First-principles data

According to r2SCAN+rVV10, monoclinic ordered ZnSnSb0.5As1.5 (space group C2) (for T = 300 K) has a lattice thermal conductivity of 13 W/(m K), an isotopically pure lattice thermal conductivity of 13 W/(m K), a lattice thermal conductivity in 100 nm grains of 5.2 W/(m K), a lattice thermal diffusivity of 8.7 mm²/s, an isochoric heat capacity of 1.49 MJ/(m³ K) and a heat capacity weighted anharmonic linewidth percent of frequency of 1.0.
According to r2SCAN+rVV10, monoclinic ordered ZnSnSb1.5P0.5 (space group C2) (for T = 600 K) has a lattice thermal conductivity (a) of 4.5 W/(m K), a lattice thermal conductivity (b) of 4.9 W/(m K) and a lattice thermal conductivity (c) of 4.7 W/(m K).
According to r²SCAN, monoclinic Na3 O4 Sb1 (space group P2/c) (for T = 300 K) has a lattice thermal conductivity of 3.3 W/(m K), an isotopically pure lattice thermal conductivity of 3.3 W/(m K), a lattice thermal conductivity in 100 nm grains of 2.5 W/(m K), a lattice thermal diffusivity of 1.2 mm²/s, an isochoric heat capacity of 2.74 MJ/(m³ K) and a heat capacity weighted anharmonic linewidth percent of frequency of 3.0.
At the r²SCAN level, monoclinic Ba1 O2 Sn1 (space group P21/c) (for T = 300 K) shows a lattice thermal conductivity of 1.4 W/(m K), an isotopically pure lattice thermal conductivity of 1.4 W/(m K), a lattice thermal conductivity in 100 nm grains of 1.1 W/(m K), a lattice thermal diffusivity of 0.75 mm²/s, an isochoric heat capacity of 1.84 MJ/(m³ K) and a heat capacity weighted anharmonic linewidth percent of frequency of 6.7.
At the r²SCAN level, Sr2TmTaO6 (space group P21/c) (at 600 K) shows a lattice thermal conductivity of 2.0 W/(m K), an isotopically pure lattice thermal conductivity of 2.0 W/(m K), a lattice thermal conductivity in 100 nm grains of 1.8 W/(m K), a lattice thermal diffusivity of 0.70 mm²/s, an isochoric heat capacity of 2.83 MJ/(m³ K) and a heat capacity weighted anharmonic linewidth percent of frequency of 6.7.
According to r²SCAN, tetragonal Ba2 Cu1 O7 Si2 (space group P-421m) (for T = 300 K) has a lattice thermal conductivity (a) of 2.0 W/(m K), a lattice thermal conductivity (b) of 2.0 W/(m K) and a lattice thermal conductivity (c) of 1.4 W/(m K).
According to r²SCAN, orthorhombic Ca1 Lu2 O4 (space group Pnma) (for T = 300 K) has a lattice thermal conductivity (a) of 2.0 W/(m K), a lattice thermal conductivity (b) of 5.1 W/(m K) and a lattice thermal conductivity (c) of 2.0 W/(m K).
At the r2SCAN+rVV10 level, Cs2CeBr4Cl2 (space group C2/m) (at 300 K) shows a lattice thermal conductivity of 0.33 W/(m K), an isotopically pure lattice thermal conductivity of 0.34 W/(m K), a lattice thermal conductivity in 100 nm grains of 0.31 W/(m K), a lattice thermal diffusivity of 0.29 mm²/s, an isochoric heat capacity of 1.15 MJ/(m³ K) and a heat capacity weighted anharmonic linewidth percent of frequency of 7.5.
At the r²SCAN level, monoclinic Ga1 In1 S2 Se2 Zn1 (space group C2) (for T = 600 K) shows a lattice thermal conductivity (a) of 3.2 W/(m K), a lattice thermal conductivity (b) of 4.2 W/(m K) and a lattice thermal conductivity (c) of 3.3 W/(m K).
According to r²SCAN, α-Ge3N4 (for T = 300 K) has a lattice thermal conductivity (a) of 39 W/(m K), a lattice thermal conductivity (b) of 39 W/(m K) and a lattice thermal conductivity (c) of 59 W/(m K).
According to r2SCAN+rVV10, orthorhombic S1 Te2 Y2 (space group Ibam) (for T = 600 K) has a lattice thermal conductivity of 0.95 W/(m K), an isotopically pure lattice thermal conductivity of 0.95 W/(m K), a lattice thermal conductivity in 100 nm grains of 0.84 W/(m K), a lattice thermal diffusivity of 0.68 mm²/s, an isochoric heat capacity of 1.40 MJ/(m³ K) and a heat capacity weighted anharmonic linewidth percent of frequency of 6.9.
According to r²SCAN, triclinic Cu1 Er2 O14 S2 Te2 (space group P-1) (for T = 600 K) has a lattice thermal conductivity of 1.3 W/(m K), an isotopically pure lattice thermal conductivity of 1.3 W/(m K), a lattice thermal conductivity in 100 nm grains of 1.2 W/(m K), a lattice thermal diffusivity of 0.46 mm²/s, an isochoric heat capacity of 2.81 MJ/(m³ K) and a heat capacity weighted anharmonic linewidth percent of frequency of 5.9.